With r2SCAN, we obtain for Y2PdAg6 (#12) a cell volume V of 349.6 Å³ and a number of atoms in the cell of 18.

With PBEsol, we obtain for HfZnAl2 (#123) a unit cell volume (4 atoms) of 64.64 Å³.

Calculations on In4Ga4SeSTe6 (#6) with PBEsol yield a volume of the unit cell of 403.6 Å³ and a number of atoms in the cell of 16.

Calculations on TaAg55Al8 (P4/mmm) with r2SCAN yield a volume of the conventional unit cell (Z = 1) of 1090 Å³.

Calculations on Ba(IO3)2 (#60) with r2SCAN+rVV10 yield a unit cell volume of 589.0 Å³, a number of atoms in the cell of 36 and a volume per atom of 16.36 Å³.

Calculations on AgNO3 (#167) with MACE-MPA-0 (machine-learned potential) yield a cell volume (hexagonal axes, Z = 6) of 431.0 Å³.

Calculations on CoSn-type NiIn with r2SCAN yield a unit cell volume of 102.1 Å³ and a number of atoms in the cell of 6.

Calculations on CsTlZnB2O5 (#1) with r2SCAN yield a volume of the unit cell (10 atoms) of 170.6 Å³.

Calculations on TiSiC2 (#156) with PBEsol yield a cell volume (4 atoms) of 45.89 Å³.

With HSE06, we obtain for CaMnSnO4 (Pmc21) a volume of the unit cell (Z = 2) of 170.7 Å³ and a volume per atom of 12.19 Å³.

Calculations on NaCrSeS (#160) with r2SCAN yield a conventional cell volume (hexagonal axes) of 231.0 Å³ and a number of atoms in the cell of 12.

Calculations on YAu3 (#59) with PBEsol yield a unit cell volume (8 atoms) of 153.2 Å³ and a volume per atom of 19.14 Å³.

Calculations on Nb2Pd2GeSi (Pmc21) with r2SCAN yield a conventional cell volume of 185.6 Å³ and a number of formula units Z of 2.

With SCAN, we obtain for Cs2IBr (#123) a cell volume of 176.4 Å³ and a number of formula units Z of 1.

Calculations on Na3NbSe4 (#114) with r2SCAN+rVV10 yield a unit-cell volume of 404.6 Å³ and a number of atoms in the cell of 16.

With PBE, we obtain for SnI2 (#136) a cell volume V of 273.3 Å³ and a number of atoms in the cell of 6.